Simulation summary

formula  symmetry  theory  result
Li2CuIn2  R-3m  r²SCAN  volume of the conventional unit cell (hexagonal axes) 254.4 Å³; number of atoms in the cell 15
Fe3Co  P4/mmm, #123  vdW-DF-C09  volume of the conventional unit cell 44.39 Å³; number of atoms in the cell 4
disodium cyanamide  C2/m, #12  MACE-MPA-0 (machine-learned potential)  volume of the unit cell 138.7 Å³; number of formula units Z 2; volume per atom 13.87 Å³
La2ScTiO6  Fm-3m, #225  PBEsol  volume of the unit cell 499.4 Å³; number of formula units Z 4
MnNi2In3  P4/mmm, #123  r²SCAN  conventional cell volume (Z = 1) 96.69 Å³
RuIrPtNiAl4  Pmmm, #47  PET-OMat-S (machine-learned potential)  unit cell volume (Z = 1) 107.5 Å³; volume per atom 13.44 Å³
Zn9In(CN2)10  P1, #1  r²SCAN  unit cell volume (80 atoms) 1069 Å³; volume per atom 13.36 Å³
RuSn8  P-62m, #189  SG4  conventional cell volume (9 atoms) 220.5 Å³
IrRh2Si2  C2/m, #12  MACE-MPA-0 (machine-learned potential)  cell volume 142.4 Å³; number of atoms in the cell 10; volume per atom 14.24 Å³
CsGeBr2Cl  Pmn21  r²SCAN+rVV10  unit-cell volume (Z = 2) 340.3 Å³
TiNbS3Se  P3m1  rev-vdW-DF2  conventional cell volume 237.2 Å³; number of formula units Z 2; volume per atom 19.76 Å³
Mg3As2P4  P-43m  WC  volume of the conventional unit cell 204.0 Å³; number of atoms in the cell 9
anti-Ruddlesden-Popper Ca4Sb2O  -  PBE  volume of the unit cell (Z = 2) 363.0 Å³; volume per atom 25.93 Å³
Hf3InP  Cmcm, #63  HSE06  volume of the conventional unit cell (20 atoms) 416.2 Å³
GaNbO4  Cmmm  MACE-MPA-0 (machine-learned potential)  unit cell volume 136.7 Å³; number of atoms in the cell 12
lanthanum metaborate  P21, #4  HSE06  volume of the conventional unit cell 177.0 Å³; number of formula units Z 2
Mg2CdZn3O6  Pm, #6  PBE  cell volume (12 atoms) 127.2 Å³; volume per atom 10.60 Å³
RuCoGa2  C2/m  PBEsol  volume of the conventional unit cell 100.0 Å³; number of formula units Z 2; volume per atom 12.51 Å³
Ni2B  I4/mcm  PBE  unit cell volume 105.5 Å³; number of formula units Z 4; volume per atom 8.790 Å³
LuZnAsO  R-3m, #166  BLYP  cell volume (hexagonal axes, Z = 6) 429.4 Å³
BaPdGe2Si  I4mm, #107  r²SCAN  volume of the unit cell 210.5 Å³; number of atoms in the cell 10
europium(II,III) sulfide  I-43d, #220  rVV10  volume of the unit cell (28 atoms) 637.6 Å³
In2SSeTe  R3m, #160  LDA  unit cell volume (hexagonal axes) 371.8 Å³; number of formula units Z 3
CClOF3  Cm, #8  rev-vdW-DF2  unit-cell volume 222.7 Å³; number of atoms in the cell 12; volume per atom 18.56 Å³